Computed values

We ran r2SCAN on a Pᵢ center in L12 ScAl₃ (Pm3̄m) (remark: with the framework broken) and found that its E_bind (single P interstitial) is -1.88 eV.